When O₂Se (space group P4₁2₁2, tetragonal) is calculated with r2SCAN meta-GGA, the effective mass of holes in the a–b plane is 3.7 m_0 and the hole effective mass along c is 2.8 m_0. We ran r2SCAN meta-GGA on Fr2Cd2O3 (space group C2/m) and found that its m*h,b is 0.97 m_0, its mh* (6° from a) is 3.6 m_0 and its mh at 6° to the (001) plane normal is 9.6 m_0. We ran r2SCAN meta-GGA on MgGe(SO4)3 (space group R3c) and found that its effective mass of holes in the a–b plane is 16 m_0 and its hole effective mass along c is 5.4 m_0. We ran r²SCAN+rVV10 on Br₃ClTc (space group Cc, monoclinic) and found that its hole effective mass at 12° from the normal to the bc plane is 5.4 m_0, its m*h,b is 5.4 m_0 and its hole band mass in a direction inclined at 12° to [001] is 8.7 m_0.